Calculated properties

r2SCAN+D3 run on ScNi2 (Fd-3m) finished: spin moment of scandium = 0.00 μB, spin moment of nickel = 0.00 μB